{"formula": "Cu1 Ga1 Mg1", "sg": "Imma, No. 74", "xc": "r²SCAN", "magnitude of CQ(Cu) [MHz]": 12.3, "highest NQR transition frequency for Cu [MHz]": 6.17, "Ga-site Vzz [×10²¹ V/m²]": -3.28, "Ga quadrupolar asymmetry parameter ηQ": 1, "magnitude of CQ(Ga) [MHz]": 13.6, "highest NQR transition frequency for Ga [MHz]": 7.82}
{"formula": "As2 Ba2 Cr3 O2", "sg": "I4/mmm, No. 139", "xc": "r²SCAN", "magnitude of CQ(As) [MHz]": 16.7, "highest NQR transition frequency for As [MHz]": 8.34, "O-site Vzz [×10²¹ V/m²]": 5.71, "O quadrupolar asymmetry parameter ηQ": 0.76, "magnitude of CQ(O) [MHz]": 3.53, "highest NQR transition frequency for O [MHz]": 0.972}
{"formula": "BaSrNb4O12", "sg": "P4/mmm", "xc": "r²SCAN", "magnitude of CQ(Sr) [MHz]": 4.87, "highest NQR transition frequency for Sr [MHz]": 0.812, "Nb-site Vzz [×10²¹ V/m²]": 0.71, "Nb quadrupolar asymmetry parameter ηQ": 0.73, "magnitude of CQ(Nb) [MHz]": 5.49, "highest NQR transition frequency for Nb [MHz]": 0.874}
{"formula": "Ge4 La5 Sc4", "sg": "I4/m, No. 87", "xc": "r²SCAN", "magnitude of CQ(Ge) [MHz]": 16.5, "highest NQR transition frequency for Ge [MHz]": 2.68}